First-principles data

compound	space group	functional	remark	best power factor with holes, as a mean over directions, by a model fitted to full matrix elements [μW/(cm K²)]
BaCeN2	P63/mmc	a model fitted to full electron-phonon transport (PBEsol, on bands fitted to HSE06's, with spin-orbit coupling)	-	9.3
triclinic N₂S₄O₂	P1̄, No. 2	a model fitted to full electron-phonon transport (PBEsol, on bands fitted to HSE06's)	-	0.6
ZnBeO2	I-42d	a model fitted to full electron-phonon transport (PBEsol, on bands fitted to HSE06's, with spin-orbit coupling)	not converged	6.7